{"formula": "Ba(AsF₆)₂", "sg": "No. 1", "case": "conduction electrons", "xc": "r2SCAN with spin–orbit coupling", "600 K Seebeck coefficient when doped to 1e+18 carriers per cubic centimeter [uV/K]": -578, "600 K Seebeck coefficient when doped to 1e+19 carriers per cubic centimeter [uV/K]": -381, "600 K Seebeck coefficient when doped to 1e+20 carriers per cubic centimeter [uV/K]": -192, "600 K Seebeck coefficient when doped to 1e+21 carriers per cubic centimeter [uV/K]": -50}
{"formula": "LuBiO₄", "sg": "No. 14", "case": "holes", "xc": "r2SCAN with spin–orbit coupling", "remark": "The undoped crystal's own electrons and holes change the coefficient by 10 μV/K or more up to 10¹⁹ per cm³ at 900 K, and the second set's often at heavier doping and lower temperature too. Those values, of which some even have their sign reversed, hang on the gap, and on giving electrons and holes the same relaxation time. r2SCAN usually makes a gap too narrow. HSE06 gives these bands a gap of 2.15 eV; The holes are so heavy that they may hop rather than move in bands, which the calculation assumes", "600 K Seebeck coefficient when doped to 1e+18 carriers per cubic centimeter [uV/K]": 806, "600 K Seebeck coefficient when doped to 1e+19 carriers per cubic centimeter [uV/K]": 608, "600 K Seebeck coefficient when doped to 1e+20 carriers per cubic centimeter [uV/K]": 410, "600 K Seebeck coefficient when doped to 1e+21 carriers per cubic centimeter [uV/K]": 217}
{"formula": "tetragonal TlSe", "case": "conduction electrons", "xc": "HSE06 with spin–orbit coupling", "600 K Seebeck coefficient when doped to 1e+18 carriers per cubic centimeter [uV/K]": -432, "600 K Seebeck coefficient when doped to 1e+19 carriers per cubic centimeter [uV/K]": -323, "600 K Seebeck coefficient when doped to 1e+20 carriers per cubic centimeter [uV/K]": -150, "600 K Seebeck coefficient when doped to 1e+21 carriers per cubic centimeter [uV/K]": -68}
{"formula": "YIr₄B₄", "sg": "No. 86", "case": "holes", "xc": "HSE06 with spin–orbit coupling", "600 K Seebeck coefficient when doped to 1e+18 carriers per cubic centimeter [uV/K]": 12, "600 K Seebeck coefficient when doped to 1e+19 carriers per cubic centimeter [uV/K]": 12, "600 K Seebeck coefficient when doped to 1e+20 carriers per cubic centimeter [uV/K]": 11, "600 K Seebeck coefficient when doped to 1e+21 carriers per cubic centimeter [uV/K]": 6}
{"formula": "Sr₆ZrO₈", "sg": "No. 225", "case": "conduction electrons", "xc": "HSE06 with spin–orbit coupling", "600 K Seebeck coefficient when doped to 1e+18 carriers per cubic centimeter [uV/K]": -580, "600 K Seebeck coefficient when doped to 1e+19 carriers per cubic centimeter [uV/K]": -386, "600 K Seebeck coefficient when doped to 1e+20 carriers per cubic centimeter [uV/K]": -222, "600 K Seebeck coefficient when doped to 1e+21 carriers per cubic centimeter [uV/K]": -98}
{"formula": "BaSb₂", "sg": "No. 11", "case": "conduction electrons", "xc": "r2SCAN with spin–orbit coupling", "remark": "The undoped crystal's own electrons and holes change the coefficient by 10 μV/K or more up to 10²⁰ per cm³ at 300 K, up to 10²⁰ at 600 K and up to 10²¹ at 900 K, and the second set's often at heavier doping and lower temperature too. Those values hang on the overlap, and on giving electrons and holes the same relaxation time. r2SCAN can close a real gap. HSE06 gives these bands no gap", "600 K Seebeck coefficient when doped to 1e+18 carriers per cubic centimeter [uV/K]": -27, "600 K Seebeck coefficient when doped to 1e+19 carriers per cubic centimeter [uV/K]": -31, "600 K Seebeck coefficient when doped to 1e+20 carriers per cubic centimeter [uV/K]": -65, "600 K Seebeck coefficient when doped to 1e+21 carriers per cubic centimeter [uV/K]": -80}
{"formula": "AgMgGaF6", "sg": "P-31c", "case": "electrons", "xc": "r2SCAN with spin–orbit coupling", "600 K Seebeck coefficient when doped to 1e+18 carriers per cubic centimeter [uV/K]": -501, "600 K Seebeck coefficient when doped to 1e+19 carriers per cubic centimeter [uV/K]": -305, "600 K Seebeck coefficient when doped to 1e+20 carriers per cubic centimeter [uV/K]": -132}
{"formula": "CuP₃O₈", "sg": "No. 12", "case": "conduction electrons", "xc": "r2SCAN with spin–orbit coupling", "600 K Seebeck coefficient when doped to 1e+18 carriers per cubic centimeter [uV/K]": -533, "600 K Seebeck coefficient when doped to 1e+19 carriers per cubic centimeter [uV/K]": -337, "600 K Seebeck coefficient when doped to 1e+20 carriers per cubic centimeter [uV/K]": -156, "600 K Seebeck coefficient when doped to 1e+21 carriers per cubic centimeter [uV/K]": -66}
{"formula": "Cs(NH₃)NH₂", "sg": "No. 62", "case": "holes", "xc": "HSE06 with spin–orbit coupling", "remark": "The holes are so heavy that they may hop rather than move in bands, which the calculation assumes", "600 K Seebeck coefficient when doped to 1e+18 carriers per cubic centimeter [uV/K]": 805, "600 K Seebeck coefficient when doped to 1e+19 carriers per cubic centimeter [uV/K]": 607, "600 K Seebeck coefficient when doped to 1e+20 carriers per cubic centimeter [uV/K]": 408, "600 K Seebeck coefficient when doped to 1e+21 carriers per cubic centimeter [uV/K]": 203}
{"formula": "Sr2SiSe2S2", "sg": "P21/m", "case": "holes", "xc": "HSE06 with spin–orbit coupling", "600 K Seebeck coefficient when doped to 1e+18 carriers per cubic centimeter [uV/K]": 666, "600 K Seebeck coefficient when doped to 1e+19 carriers per cubic centimeter [uV/K]": 468, "600 K Seebeck coefficient when doped to 1e+20 carriers per cubic centimeter [uV/K]": 271, "600 K Seebeck coefficient when doped to 1e+21 carriers per cubic centimeter [uV/K]": 92}
{"formula": "BiInS₃", "sg": "No. 11", "case": "conduction electrons", "xc": "r2SCAN with spin–orbit coupling", "remark": "The undoped crystal's own electrons and holes change the coefficient by 10 μV/K or more up to 10¹⁸ per cm³ at 900 K, and the second set's often at heavier doping and lower temperature too. Those values hang on the gap, and on giving electrons and holes the same relaxation time. r2SCAN usually makes a gap too narrow. HSE06 gives these bands a gap of 1.39 eV", "600 K Seebeck coefficient when doped to 1e+18 carriers per cubic centimeter [uV/K]": -515, "600 K Seebeck coefficient when doped to 1e+19 carriers per cubic centimeter [uV/K]": -320, "600 K Seebeck coefficient when doped to 1e+20 carriers per cubic centimeter [uV/K]": -150, "600 K Seebeck coefficient when doped to 1e+21 carriers per cubic centimeter [uV/K]": -39}
{"formula": "K2ZnH4", "sg": "Pnma", "case": "electrons", "xc": "r2SCAN with spin–orbit coupling", "600 K Seebeck coefficient when doped to 1e+18 carriers per cubic centimeter [uV/K]": -671, "600 K Seebeck coefficient when doped to 1e+19 carriers per cubic centimeter [uV/K]": -473, "600 K Seebeck coefficient when doped to 1e+20 carriers per cubic centimeter [uV/K]": -278, "600 K Seebeck coefficient when doped to 1e+21 carriers per cubic centimeter [uV/K]": -97}
{"formula": "CuHg₂GaSe₄", "sg": "No. 121", "case": "conduction electrons", "xc": "r2SCAN with spin–orbit coupling", "remark": "The undoped crystal's own electrons and holes change the coefficient by 10 μV/K or more up to 10¹⁸ per cm³ at 300 K, up to 10¹⁹ at 600 K and up to 10¹⁹ at 900 K, and the second set's often at heavier doping and lower temperature too. Those values hang on the gap, and on giving electrons and holes the same relaxation time. r2SCAN can close a real gap", "600 K Seebeck coefficient when doped to 1e+18 carriers per cubic centimeter [uV/K]": -68, "600 K Seebeck coefficient when doped to 1e+19 carriers per cubic centimeter [uV/K]": -80}
{"formula": "Ca₂P₂O₇", "sg": "No. 14", "case": "conduction electrons", "xc": "r2SCAN with spin–orbit coupling", "600 K Seebeck coefficient when doped to 1e+18 carriers per cubic centimeter [uV/K]": -500, "600 K Seebeck coefficient when doped to 1e+19 carriers per cubic centimeter [uV/K]": -304, "600 K Seebeck coefficient when doped to 1e+20 carriers per cubic centimeter [uV/K]": -128}
{"formula": "TeSe₂", "sg": "No. 166", "case": "conduction electrons", "xc": "r2SCAN with spin–orbit coupling", "remark": "The undoped crystal's own electrons and holes change the coefficient by 10 μV/K or more up to 10¹⁸ per cm³ at 300 K, up to 10¹⁹ at 600 K and up to 10¹⁹ at 900 K, and the second set's often at heavier doping and lower temperature too. Those values hang on the gap, and on giving electrons and holes the same relaxation time. r2SCAN usually makes a gap too narrow. HSE06 gives these bands a gap of 0.25 eV", "600 K Seebeck coefficient when doped to 1e+18 carriers per cubic centimeter [uV/K]": -29, "600 K Seebeck coefficient when doped to 1e+19 carriers per cubic centimeter [uV/K]": -97, "600 K Seebeck coefficient when doped to 1e+20 carriers per cubic centimeter [uV/K]": -101}
{"formula": "Rb7Au5O2", "sg": "Immm", "case": "holes", "xc": "r2SCAN with spin–orbit coupling", "remark": "The undoped crystal's own electrons and holes change the coefficient by 10 μV/K or more up to 10¹⁸ per cm³ at 600 K and up to 10²⁰ at 900 K, and the second set's often at heavier doping and lower temperature too. Those values, of which some even have their sign reversed, hang on the gap, and on giving electrons and holes the same relaxation time. r2SCAN usually makes a gap too narrow", "600 K Seebeck coefficient when doped to 1e+18 carriers per cubic centimeter [uV/K]": 338, "600 K Seebeck coefficient when doped to 1e+19 carriers per cubic centimeter [uV/K]": 494, "600 K Seebeck coefficient when doped to 1e+20 carriers per cubic centimeter [uV/K]": 299, "600 K Seebeck coefficient when doped to 1e+21 carriers per cubic centimeter [uV/K]": 92}
{"formula": "AgCuAl₂Te₄", "sg": "No. 121", "case": "holes", "xc": "HSE06 with spin–orbit coupling", "600 K Seebeck coefficient when doped to 1e+18 carriers per cubic centimeter [uV/K]": 533, "600 K Seebeck coefficient when doped to 1e+19 carriers per cubic centimeter [uV/K]": 342, "600 K Seebeck coefficient when doped to 1e+20 carriers per cubic centimeter [uV/K]": 184, "600 K Seebeck coefficient when doped to 1e+21 carriers per cubic centimeter [uV/K]": 78}
{"formula": "CuBC₄N₄", "sg": "No. 215", "case": "holes", "xc": "HSE06 with spin–orbit coupling", "remark": "The holes are so heavy that they may hop rather than move in bands, which the calculation assumes", "600 K Seebeck coefficient when doped to 1e+18 carriers per cubic centimeter [uV/K]": 864, "600 K Seebeck coefficient when doped to 1e+19 carriers per cubic centimeter [uV/K]": 665, "600 K Seebeck coefficient when doped to 1e+20 carriers per cubic centimeter [uV/K]": 467, "600 K Seebeck coefficient when doped to 1e+21 carriers per cubic centimeter [uV/K]": 269}
{"formula": "Y₂(CN₂)₃", "sg": "No. 12", "case": "holes", "xc": "r2SCAN with spin–orbit coupling", "600 K Seebeck coefficient when doped to 1e+18 carriers per cubic centimeter [uV/K]": 713, "600 K Seebeck coefficient when doped to 1e+19 carriers per cubic centimeter [uV/K]": 514, "600 K Seebeck coefficient when doped to 1e+20 carriers per cubic centimeter [uV/K]": 318, "600 K Seebeck coefficient when doped to 1e+21 carriers per cubic centimeter [uV/K]": 136}
{"formula": "δ-GeS₂", "case": "conduction electrons", "xc": "r2SCAN with spin–orbit coupling", "600 K Seebeck coefficient when doped to 1e+18 carriers per cubic centimeter [uV/K]": -602, "600 K Seebeck coefficient when doped to 1e+19 carriers per cubic centimeter [uV/K]": -405, "600 K Seebeck coefficient when doped to 1e+20 carriers per cubic centimeter [uV/K]": -222, "600 K Seebeck coefficient when doped to 1e+21 carriers per cubic centimeter [uV/K]": -91}
{"formula": "Ba₂Ca₂BiAsO", "sg": "No. 107", "case": "holes", "xc": "HSE06 with spin–orbit coupling", "600 K Seebeck coefficient when doped to 1e+18 carriers per cubic centimeter [uV/K]": 359, "600 K Seebeck coefficient when doped to 1e+19 carriers per cubic centimeter [uV/K]": 269, "600 K Seebeck coefficient when doped to 1e+20 carriers per cubic centimeter [uV/K]": 99}
{"formula": "CdBe2Se3", "sg": "Fdd2", "case": "holes", "xc": "r2SCAN with spin–orbit coupling", "600 K Seebeck coefficient when doped to 1e+18 carriers per cubic centimeter [uV/K]": 600, "600 K Seebeck coefficient when doped to 1e+19 carriers per cubic centimeter [uV/K]": 404, "600 K Seebeck coefficient when doped to 1e+20 carriers per cubic centimeter [uV/K]": 222, "600 K Seebeck coefficient when doped to 1e+21 carriers per cubic centimeter [uV/K]": 80}
{"formula": "Cu₂SiTe₂Se", "sg": "No. 36", "case": "conduction electrons", "xc": "r2SCAN with spin–orbit coupling", "remark": "The undoped crystal's own electrons and holes change the coefficient by 10 μV/K or more up to 10¹⁹ per cm³ at 600 K and up to 10²⁰ at 900 K, and the second set's often at heavier doping and lower temperature too. Those values hang on the gap, and on giving electrons and holes the same relaxation time. r2SCAN usually makes a gap too narrow. HSE06 gives these bands a gap of 0.94 eV", "600 K Seebeck coefficient when doped to 1e+18 carriers per cubic centimeter [uV/K]": -281, "600 K Seebeck coefficient when doped to 1e+19 carriers per cubic centimeter [uV/K]": -405, "600 K Seebeck coefficient when doped to 1e+20 carriers per cubic centimeter [uV/K]": -228, "600 K Seebeck coefficient when doped to 1e+21 carriers per cubic centimeter [uV/K]": -78}
{"formula": "CaZrTeO₆", "sg": "No. 163", "case": "conduction electrons", "xc": "r2SCAN with spin–orbit coupling", "600 K Seebeck coefficient when doped to 1e+18 carriers per cubic centimeter [uV/K]": -654, "600 K Seebeck coefficient when doped to 1e+19 carriers per cubic centimeter [uV/K]": -456, "600 K Seebeck coefficient when doped to 1e+20 carriers per cubic centimeter [uV/K]": -261, "600 K Seebeck coefficient when doped to 1e+21 carriers per cubic centimeter [uV/K]": -82}